Computed values

Q: What does r²SCAN give for BBiF₆ (P-42m, no. 111)?
A: The net magnetic moment per formula unit is 0.00 μB.